Computed values

At the r²SCAN level, dilute-limit Si incorporation in Ti5Al2C3 MAX phase shows a heat of solution of Si on C's site of 1.78 eV, a heat of solution of Si on C's site at saturation of 3.28 eV and a change of volume by one atom of Si on C's site of 12.0 Å³.